At the MACE-MPA-0 (machine-learned potential) level, Rh14SiGe [Fmm2] shows a volume of the unit cell of 894.9 Å³ and a number of formula units Z of 4.

According to r2SCAN, tetragonal Pr$_{2}$BC$_{2}$ [I4/mmm] has a volume of the unit cell of 166.4 Å³ and a number of atoms in the cell of 10.

At the r2SCAN level, triclinic La$_{5}$Al$_{3}$Ti$_{3}$O$_{18}$ [P-1] shows a volume of the unit cell (Z = 2) of 678.6 Å³.

According to r2SCAN, 2H-silver has a volume of the unit cell of 34.72 Å³ and a number of atoms in the cell of 2.